## PbCa3N in No. 62
r2SCAN+rVV10 results
plasma frequency anisotropy ωp,max/ωp,mid: 13.1

## ZrSrK2F8 in No. 139
DD-r2SCANH with spin-orbit coupling results
theoretical bandgap: 11.51 eV

## ScYGe in No. 129
r2SCAN meta-GGA results
mass density: 4.93 g/cc
formation energy ΔEcp relative to the most competing phases: 25 meV atom⁻¹
cohesive energy: 4.84 eV atom⁻¹
total density of states (TDOS) at EF: 0.62 per eV per atom

## TaMoSe4 in Cm, sheet, 3 layers
rVV10 results
cleavage energy: 0.52 J m-2